| compound | space group | method | unit-cell volume (14 atoms) [Å³] | volume per atom [Å³] |
|---|---|---|---|---|
| HfWO5 | I4mm | PBE | 275.4 | 19.67 |